At the DD-RSH-CAM level, Se incorporated on the As sublattice in monoclinic Ba3As2P4O16 (space group No. 15) shows a transition level above valence band (+1/-1) of 4.10 eV and a transition level below conduction band (+1/-1) of 4.30 eV.
At the r²SCAN level, tetragonal Zn5Au2Ni (space group No. 139) shows a states at the Fermi level of 0.24 per eV per atom.
At the r²SCAN level, hexagonal GaInMo4C2 (space group No. 187) shows an absorption of a small sphere in water (400 to 700 nm) of 12 μm²/μm³ and an absorption of a small sphere in water (700 to 1350 nm) of 5.1 μm²/μm³.
At the r²SCAN level, tetragonal VNb2(105) surface (space group No. 139) shows a surface energy of 2.33 J/m².
According to HSE, tetragonal IrHf2N2 (space group No. 139) has a calculated band gap of 0.00 eV.
According to r2SCAN+rVV10, cubic Nb3Sn(111) grown on rhombohedral Sb2Te3(0001) has a shortest distance across of 2.83 Å and an interface dipole of -1.12 eV.
According to r²SCAN, LaNi5Si2 (space group Immm) has a states at the Fermi level per eV per atom of its element (La 5d) of 0.42, a states at the Fermi level per eV per atom of its element (La 4f) of 0.049, a states at the Fermi level per eV per atom of its element (Ni 3d) of 0.50 and a states at the Fermi level per eV per atom of its element (Si 3p) of 0.32.
According to r2SCAN+rVV10 with HSE06 band edges, P-43m Cu3TaS4(110) on I-42d CuInS2(110) has a valence offset (film less substrate) of -0.509 eV and a conduction offset (film less substrate) of 1.15 eV.
At the SG4 level, TiNi6Sb (space group P4/mmm) shows a density of states within about 0.2 eV of the Fermi level of 0.521 states/eV per atom.
According to r2SCAN+rVV10, CsCl-type NdZn(100) grown on tetragonal Pb2ZrTiO6(110) [perovskite (100)] has a shortest distance across of 2.49 Å.
According to HSE, orthorhombic TlCs2Br5 (space group No. 62) has a calculated least direct gap of 2.06 eV, a calculated band gap with spin-orbit coupling of 2.02 eV and a calculated least direct gap with spin-orbit coupling of 2.02 eV.
According to r²SCAN, orthorhombic WMgSr2N4 (space group No. 59) (remark: elastically unstable) has a density of 5.61 g/cm³.
According to r²SCAN, hexagonal RuBa3N3 (space group No. 176) has a net moment of 0.00 μB per atom.
At the HSE level, interstitial Zn in K3Zn2F7 (space group I4/mmm) (remark: further charges may be stable) shows a transition level above valence band (+2/0) of 4.29 eV and a transition level below conduction band (+2/0) of 2.34 eV.
At the r²SCAN level, Ag3Mg2F7 (space group I4/mmm) shows a gap slope with pressure of -0.5 meV/GPa, a calculated gap slope with log volume of 0.04 eV, a calculated least direct gap slope with log volume of -0.32 eV and a hydrostatic bulk modulus of 85.0 GPa.
According to r2SCAN with HSE06 band edges, GdB2/CdTe(110) (remark: this method failed its lab check; 4f levels left out) has an electron barrier of 0.01 eV and a hole barrier of 1.24 eV.